DFT results

Mo3Pd25In4 (space group Fm-3m), compare: mixture by LDA => V0 (LDA) 14.72 Å3/atom, formation energy in the local density approximation -0.258 eV per atom, maximum local magnetic moment (LDA) 0.00 μB